r²SCAN run on Cu2Cr3HfS8 [Pmna], at 300 K finished: median free path (heat carriers) = 260 nm, median speed (heat carriers) = 2.6 km/s, median lifetime (heat carriers) = 77 ps
r2SCAN+rVV10 run on KMgInP2 [C2/m] finished: electron mass (along b) = 0.12 m_e, electron mass (at 17° from the normal to the ab plane) = 0.34 m_e, electron mass (at 17° from a) = 0.42 m_e